Simulation summary

Co2CrCl6 (Pnnm) | r2SCAN+U+rVV10 | unit cell volume 370.8 Å³ | number of atoms in the cell 18
CdZnS2 (P-6m2) | rev-vdW-DF2 | unit cell volume 206.7 Å³ | number of formula units Z 2 | volume per atom 25.84 Å³
alpha-antimony telluride | vdW-DF2 | unit cell volume (hexagonal axes) 568.5 Å³ | number of formula units Z 3 | volume per atom 37.90 Å³
Sb2SnTe3Se2 (P1) | HSE06+D3 | unit cell volume (8 atoms) 297.6 Å³ | volume per atom 37.20 Å³